First-principles data

ordered Ga0.4Al0.6P0.2As0.8 (010) surface (Imm2), film thickness 8.0 Å
functional: PBEsol
surface formation energy: 0.78 J/m²

CoNi5 (P4/mmm), (110) surface, 5.2 Å film
functional: r²SCAN+SOC
remark: doubtful: it includes the strain energy of another functional's geometry
surface formation energy: 2.55 J/m²

Mg2LaPd2 (100) surface (I4/mmm), film thickness 4.1 Å
functional: r²SCAN+SOC
remark: doubtful: it includes the strain energy of another functional's geometry
surface formation energy: 1.03 J/m²

YAu3Ga2 (51-1) surface (C2/m)
functional: r2SCAN
surface formation energy: 0.98 J/m²

Ti3V5Co8Cu3Si8 (010) surface (Pmm2), spin-paired calculation
functional: r2SCAN
surface formation energy: 2.48 J/m²

HfPdGe (100) surface (P21/m), top layer Hf, then Pd
functional: r2SCAN
surface formation energy: 2.19 J/m²

LiFe6Ge4 (10-11) surface (R-3m)
functional: r2SCAN
surface formation energy: 1.32 J/m²

NaLaNiWO6 (P21/m), (100) surface, ending in 2 O over O and LaNiW
functional: r²SCAN+U
surface formation energy: 1.20 J/m²

Sc2AsSe (20-21) surface (P63/mmc)
functional: r2SCAN
surface formation energy: 1.01 J/m²

Zr6FeAl2 (0001) surface (P-62m), top layer a half-occupied layer of Zr3Fe, then Zr3Al2
functional: r2SCAN
surface formation energy: 1.90 J/m²

alpha-AgF2 (Pbca), (100) surface, ending in half a plane of Ag over F
functional: r2SCAN
surface formation energy: 0.59 J/m²

Mg2TlSn2As5 (10-1) surface (P1)
functional: r2SCAN
remark: may be polar
surface formation energy: 0.66 J/m²

Hf4MoN4 (001) surface (I4/m)
functional: r2SCAN
surface formation energy: 1.83 J/m²

HfGe (100) surface (Fm-3m), top layer HfGe, then HfGe
functional: r2SCAN
surface formation energy: 1.00 J/m²

ordered Hf0.5Ti0.5N (20-23) surface (P63/mmc)
functional: r2SCAN
surface formation energy: 2.09 J/m²

Ti4AuGaC2 (11-20) surface (P-6m2), film thickness 7.6 Å
functional: r2SCAN
surface formation energy: 2.27 J/m²

NaTaO3 (01-12) surface (R-3c)
functional: r2SCAN
surface formation energy: 1.27 J/m²

HoNiSi2 (001) surface (Cmcm), top layer HoNiSi2, then HoNiSi2
functional: r2SCAN
surface formation energy: 1.51 J/m²

C15 ZrMo2 (100) surface
functional: r2SCAN
surface formation energy: 2.81 J/m²

Sc4FeBi (001) surface (C2/c), film thickness 5.2 Å
functional: mBEEF
remark: doubtful: it includes the strain energy of another functional's geometry
surface formation energy: 1.21 J/m²

Sr2P2O7 (100) surface (Pnma), top layer O (out of SrO), then P, 2 O, O, Sr (out of SrO), 2 O, Sr, PO, PO, Sr, 2 O and SrO
functional: r2SCAN
surface formation energy: 0.90 J/m²

SrPd2As2 (P4/mmm), (001) surface
functional: r2SCAN
surface formation energy: 0.67 J/m²

CoC8O4F4·4H2O (011) surface (P-1), top layer F, then H
functional: r²SCAN+U+rVV10
surface formation energy: 0.25 J/m²

La2Fe2S5 (Cmc21), (010) surface, ending in FeS2 over S
functional: r2SCAN
surface formation energy: 0.50 J/m²

Sr3As2 (11-26) surface (R-3c)
functional: r2SCAN
surface formation energy: 0.65 J/m²

Fe4Al3Si (211) surface (I4/mmm)
functional: r2SCAN
surface formation energy: 1.93 J/m²

Li3Ta8Ir8Al3Sn5 (010) surface (Pmm2)
functional: PBEsol
surface formation energy: 2.50 J/m²

Fe3GaSi2 (11-21) surface (P6/mmm)
functional: r2SCAN
surface formation energy: 2.12 J/m²

ordered Mg0.5Cd0.25Zn0.25Se (114) surface (I-42m)
functional: r2SCAN
surface formation energy: 0.64 J/m²

Ti5In3 (10-10) surface (P63/mcm)
functional: r2SCAN
surface formation energy: 1.32 J/m²

α-AgVO3 (C2/c), (010) surface
functional: r2SCAN
surface formation energy: 0.30 J/m²

In3Se4 (110) surface (C2/m), film thickness 7.6 Å
functional: HSE06
remark: doubtful: it includes the strain energy of another functional's geometry
surface formation energy: 0.16 J/m²